DFT results

Formula & Space group & Method & Result \\
\hline
Pb3InSe3Br & Pm-3m & r2SCAN+rVV10 & unit cell volume (8 atoms) 233.7 Å³ \\
cubic Laves phase Al$_{2}$Yb & - & BEEF-vdW & volume of the conventional unit cell 489.8 Å³; number of atoms in the cell 24 \\
Lu$_{4}$Y$_{4}$C$_{3}$N & C2/m & PBEsol & unit cell volume 492.4 Å³; number of formula units Z 2; volume per atom 20.52 Å³ \\
Ba$_{4}$AsP & P4/mmm & r2SCAN & unit cell volume 234.0 Å³; number of atoms in the cell 6 \\
In$_{2}$Au$_{2}$SeS$_{3}$ & C2 & PBEsol & cell volume (16 atoms) 380.7 Å³ \\
Sc3Cu2AgSe6 & P-31m & LDA & unit cell volume (Z = 1) 228.3 Å³ \\
NbLa$_{7}$Rb$_{24}$Sb$_{16}$O$_{48}$ & Cm & r2SCAN & volume of the unit cell (192 atoms) 4076 Å³ \\
TaNbZn6 & P4/mmm & SevenNet-l3i5 (machine-learned potential) & conventional cell volume 122.3 Å³; number of atoms in the cell 8; volume per atom 15.29 Å³ \\